{"compound": "rhombohedral SnP2Se6", "space_group": "R3", "method": "TASK", "theoretical difference between the minimum direct gap and the fundamental gap with the TASK functional [eV]": 0.14}
{"compound": "orthorhombic SrCaGe", "space_group": "Pnma", "method": "TASK", "theoretical difference between the minimum direct gap and the fundamental gap with the TASK functional [eV]": 0.00}
{"compound": "monoclinic Cu2HgSiSeS3", "space_group": "Cm", "method": "TASK", "theoretical difference between the minimum direct gap and the fundamental gap with the TASK functional [eV]": 0.00}